Calculated properties

Al₆Ba₄O₁₂S (I-43m) by GGA-PBEsol => ν_VRH 0.310, longitudinal wave velocity of the polycrystalline aggregate 6.063 km/s, polycrystalline transverse sound velocity 3.180 km/s, Debye temperature from elastic constants 400.0 K